Within r2SCAN, La4ZnGe3 (space group Pmm2) is found to have a distance to the convex hull of 89 meV atom⁻¹, a cohesive energy of 4.41 eV/atom, a Fermi-level density of states of 0.47 per eV per atom, an unrenormalised electronic heat capacity coefficient of 8.80 mJ/(mol K²) and a volumetric mass density of 6.37 g/cc.
Within r2SCAN, Ba4AgIn (space group C2/c) is found to have a distance to the convex hull of 59 meV atom⁻¹, a cohesive energy of 2.50 eV/atom, a Fermi-level density of states of 0.86 per eV per atom, an unrenormalised electronic heat capacity coefficient of 12.18 mJ/(mol K²) and a volumetric mass density of 4.51 g/cc.
Within r2SCAN, LaPdPt (space group Imma) is found to have a distance to the convex hull of 47 meV atom⁻¹, a cohesive energy of 5.56 eV/atom, a Fermi-level density of states of 0.41 per eV per atom, an unrenormalised electronic heat capacity coefficient of 2.94 mJ/(mol K²), a volumetric mass density of 12.22 g/cc and a DFT+SOC formation energy of -0.979 eV/atom.
Within r2SCAN, Ba2SrTcO6 (space group P21/c) is found to have a distance to the convex hull of 0.0 meV atom⁻¹, a cohesive energy of 5.50 eV/atom, a Fermi-level density of states of 0.18 per eV per atom, an unrenormalised electronic heat capacity coefficient of 4.2 mJ/(mol K²) and a volumetric mass density of 5.92 g/cc.
MgRhSn (space group F-43m) was studied in r2SCAN, where its distance to the convex hull equals 46 meV atom⁻¹, its cohesive energy equals 3.94 eV/atom, its Fermi-level density of states equals 0.54 per eV per atom, its unrenormalised electronic heat capacity coefficient equals 3.81 mJ/(mol K²), its volumetric mass density equals 6.79 g/cc and its DFT+SOC formation energy equals -0.467 eV/atom.
SmFe2Ge2 (space group I4/mmm) was studied in r2SCAN, where its distance to the convex hull equals 0.0 meV atom⁻¹, its Fermi-level density of states equals 0.36 per eV per atom, its unrenormalised electronic heat capacity coefficient equals 4.25 mJ/(mol K²), its volumetric mass density equals 7.88 g/cc and its net moment of the non-4f electrons equals 5.31 μB per formula unit.
Ti2TaAg (space group P4/mmm) was studied in r2SCAN, where its distance to the convex hull equals 66 meV atom⁻¹, its cohesive energy equals 5.02 eV/atom, its Fermi-level density of states equals 0.71 per eV per atom, its unrenormalised electronic heat capacity coefficient equals 6.64 mJ/(mol K²), its volumetric mass density equals 9.14 g/cc and its DFT+SOC formation energy equals 0.025 eV/atom.
Within r2SCAN+rVV10, Sr2IrC (space group Immm) is found to have a distance to the convex hull of 16 meV atom⁻¹, a cohesive energy of 5.02 eV/atom, a Fermi-level density of states of 0.52 per eV per atom, an unrenormalised electronic heat capacity coefficient of 4.88 mJ/(mol K²), a volumetric mass density of 5.38 g/cc and a DFT+SOC formation energy of -0.217 eV/atom.
LaIrSn2 (space group Cmcm) was studied in r2SCAN, where its distance to the convex hull equals 34 meV atom⁻¹, its cohesive energy equals 5.14 eV/atom, its Fermi-level density of states equals 0.32 per eV per atom, its unrenormalised electronic heat capacity coefficient equals 3.00 mJ/(mol K²), its volumetric mass density equals 9.92 g/cc and its DFT+SOC formation energy equals -0.737 eV/atom.
Ag2AuAsTe4 (space group P2/m) was studied in r2SCAN+rVV10, where its distance to the convex hull equals 39 meV atom⁻¹, its cohesive energy equals 2.93 eV/atom, its Fermi-level density of states equals 0.24 per eV per atom, its unrenormalised electronic heat capacity coefficient equals 4.48 mJ/(mol K²), its volumetric mass density equals 8.22 g/cc and its DFT+SOC formation energy equals -0.023 eV/atom.
Within r2SCAN, Sr8Cu4Mn6O15S4 (space group C2/m) is found to have a distance to the convex hull of 20 meV atom⁻¹, a cohesive energy of 5.02 eV/atom, a Fermi-level density of states of 0.06 per eV per atom, an unrenormalised electronic heat capacity coefficient of 5.2 mJ/(mol K²) and a volumetric mass density of 5.32 g/cc.
Sr2Pt4CuGe3 (space group P-4m2) was studied in r2SCAN, where its distance to the convex hull equals 9 meV atom⁻¹, its cohesive energy equals 4.97 eV/atom, its Fermi-level density of states equals 0.48 per eV per atom, its unrenormalised electronic heat capacity coefficient equals 11.2 mJ/(mol K²), its volumetric mass density equals 10.61 g/cc and its DFT+SOC formation energy equals -0.757 eV/atom.